When GeSb (C2/m) (at 600 K) is calculated with r2SCAN+rVV10, the median velocity of phonons carrying heat along the best-conducting direction is 1.5 km/s and the median lifetime of heat-carrying phonons along the direction of highest thermal conductivity is 15 ps.
We ran r2SCAN meta-GGA on Nd3AgSiS7 (P63) (at 600 K) and found that its median speed of the phonons responsible for heat conduction along the hardest heat-flow direction is 1.6 km/s and its median lifetime of phonons carrying heat along the worst-conducting direction is 7.6 ps.
When tetragonal AgGa₅Se₄S₄ (#111) (at 600 K) is calculated with r2SCAN meta-GGA, the median speed of the phonons responsible for heat conduction along the hardest heat-flow direction is 1.6 km/s and the median lifetime of phonons carrying heat along the worst-conducting direction is 31 ps.
When triclinic Li₃Ga(BO₃)₂ (#2) (at 300 K) is calculated with r2SCAN meta-GGA, the median speed of the phonons responsible for heat conduction along the hardest heat-flow direction is 1.8 km/s and the median lifetime of phonons carrying heat along the worst-conducting direction is 9.1 ps.
When hexagonal LaHICl (#186) (at 300 K) is calculated with r2SCAN+rVV10, the median velocity of phonons carrying heat along the best-conducting direction is 1.6 km/s and the median lifetime of heat-carrying phonons along the direction of highest thermal conductivity is 15 ps.
When Zr(C2O4)(OH)2 (C2/c) (at 300 K) is calculated with r2SCAN meta-GGA, the v_median of heat-carrying phonons is 3.1 km/s.
We ran r2SCAN meta-GGA on monoclinic HfTeO₅ (#15) (at 300 K) and found that its median speed of the phonons responsible for heat conduction along the hardest heat-flow direction is 2.3 km/s and its median lifetime of phonons carrying heat along the worst-conducting direction is 9.3 ps.
We ran r2SCAN+rVV10 on monoclinic K₂Sc₂SnS₆ (#12) (at 300 K) and found that its median speed of the phonons responsible for heat conduction along the hardest heat-flow direction is 1.7 km/s and its median lifetime of phonons carrying heat along the worst-conducting direction is 9.8 ps.
When CoBr2 (P-3m1) (at 300 K) is calculated with r2SCAN+U+rVV10, the median velocity of phonons carrying heat along the best-conducting direction is 1.8 km/s and the median lifetime of heat-carrying phonons along the direction of highest thermal conductivity is 5.3 ps.
We ran r2SCAN+rVV10 on AuPS2 (Pm) (at 600 K) and found that its median speed of the phonons responsible for heat conduction along the hardest heat-flow direction is 1.1 km/s and its median lifetime of phonons carrying heat along the worst-conducting direction is 37 ps.
We ran r2SCAN+rVV10 on BiAlS3 (P21/c) (at 300 K) and found that its median speed of the phonons responsible for heat conduction along the hardest heat-flow direction is 1.3 km/s and its median lifetime of phonons carrying heat along the worst-conducting direction is 21 ps.
When monoclinic KMgMnCl₆ (#15) (at 300 K) is calculated with r2SCAN+U+rVV10, the median speed of the phonons responsible for heat conduction along the hardest heat-flow direction is 1.1 km/s and the median lifetime of phonons carrying heat along the worst-conducting direction is 3.1 ps.